Computed values

V2AlC MAX phase (P63/mmc)
functional: HSE06
characteristic Debye temperature Θ: 764 K
experiment: Debye temperature 658 K (211 MAX phase, calorimetric)

pyrite-type PtSb2 (Pa-3)
functional: HSE06+D3
characteristic Debye temperature Θ: 320 K
experiment: Debye temperature 325 K (single crystal, 300 K, calorimetric, approximate, n-type, n = 2.26e18 cm-3 at 77 K, heat capacity)

spinel CuRh2S4 (Fd-3m)
functional: r2SCANh
characteristic Debye temperature Θ: 309 K